We ran r2SCAN on CaPtCd2 (space group Pnma) and found that its D$_{calc}$ is 8.53 g cm⁻³, its signed distance to the hull of all other phases (positive above) is 7 meV per atom, its cohesive energy is 3.10 eV/atom and its DOS(E$_F$) is 0.46 per eV per atom. We ran r2SCAN on Au1 Na3 S2 (space group R$\bar{3}$c) and found that its D$_{calc}$ is 3.95 g cm⁻³, its signed distance to the hull of all other phases (positive above) is -20 meV per atom and its cohesive energy is 3.16 eV/atom. We ran PBE on Ni2GaAl2 (space group P-3m1) and found that its D$_{calc}$ is 5.73 g cm⁻³, its signed distance to the hull of all other phases (positive above) is 8 meV per atom, its cohesive energy is 4.34 eV/atom and its DOS(E$_F$) is 0.28 per eV per atom. When I3 Li5 Te1 (space group P$\bar{3}$m1) is calculated with r²SCAN+rVV10, the D$_{calc}$ is 3.49 g cm⁻³, the signed distance to the hull of all other phases (positive above) is 42 meV per atom and the cohesive energy is 2.92 eV/atom. We ran r2SCAN on Ni2 O5 Sr2 (space group Pbam) and found that its D$_{calc}$ is 5.67 g cm⁻³, its signed distance to the hull of all other phases (positive above) is 59 meV per atom, its cohesive energy is 4.97 eV/atom and its DOS(E$_F$) is 0.19 per eV per atom. When F9 K1 Ti2 (space group P4/mmm) is calculated with r2SCAN, the D$_{calc}$ is 2.19 g cm⁻³ and the cohesive energy is 5.04 eV/atom. We ran r2SCAN on As4 Rh6 Sr1 (space group P$\bar{6}$m2) and found that its D$_{calc}$ is 9.58 g cm⁻³, its signed distance to the hull of all other phases (positive above) is 16 meV per atom, its cohesive energy is 4.84 eV/atom and its DOS(E$_F$) is 0.48 per eV per atom. When NaBF$_4$ (sodium fluoborate) (space group Cc) is calculated with PBE, the D$_{calc}$ is 1.36 g cm⁻³, the signed distance to the hull of all other phases (positive above) is 26 meV per atom and the cohesive energy is 4.92 eV/atom. Measurements on NaBF4 (orthorhombic, Cmcm) find a density of 2.47 g/cm³. We ran r2SCAN on HfP (space group P63/mmc) and found that its D$_{calc}$ is 9.45 g cm⁻³, its signed distance to the hull of all other phases (positive above) is 85 meV per atom, its cohesive energy is 6.23 eV/atom and its DOS(E$_F$) is 0.45 per eV per atom. As measured, HfP (hexagonal, P63/mmc) has a density of 9.78 g/cm³ (theoretical density). When Mn2Ga3 (space group I4/mmm) is calculated with r2SCAN, the D$_{calc}$ is 7.29 g cm⁻³, the cohesive energy is 3.11 eV/atom and the DOS(E$_F$) is 0.293 per eV per atom. When Cu1 Er1 H1 (space group R$\bar{3}$m) is calculated with r2SCAN, the D$_{calc}$ is 8.76 g cm⁻³, the signed distance to the hull of all other phases (positive above) is 162 meV per atom and the DOS(E$_F$) is 0.45 per eV per atom. We ran r2SCAN on Ni2 Ru4 Sn5 Y3 (space group Immm) and found that its D$_{calc}$ is 8.42 g cm⁻³, its signed distance to the hull of all other phases (positive above) is 74 meV per atom, its cohesive energy is 4.93 eV/atom and its DOS(E$_F$) is 0.73 per eV per atom.